melilite-type Sm₂Be₂GeO₇, at a temperature of 300 K
functional: r2SCAN
frequency at which the normalised accumulated lattice thermal conductivity for 100 nm crystallites reaches 50%: 72 1/cm
frequency at which the normalised accumulated lattice thermal conductivity for 100 nm crystallites reaches 90%: 255 1/cm

SrRuO₄ (space group I4₁/amd), at a temperature of 300 K
functional: r2SCAN
frequency at which the normalised accumulated lattice thermal conductivity for 100 nm crystallites reaches 50%: 54 1/cm
frequency at which the normalised accumulated lattice thermal conductivity for 100 nm crystallites reaches 90%: 128 1/cm

barium hexaselenodiphosphate(IV) (Ba₂P₂Se₆) (space group P2₁/c), at a temperature of 300 K
functional: r²SCAN+rVV10
frequency at which the normalised accumulated lattice thermal conductivity for 100 nm crystallites reaches 50%: 28 1/cm
frequency at which the normalised accumulated lattice thermal conductivity for 100 nm crystallites reaches 90%: 77 1/cm

Sr3WO6 (space group R-3), at 300 K
functional: r2SCAN
frequency at which the normalised accumulated lattice thermal conductivity for 100 nm crystallites reaches 50%: 57 1/cm
frequency at which the normalised accumulated lattice thermal conductivity for 100 nm crystallites reaches 90%: 149 1/cm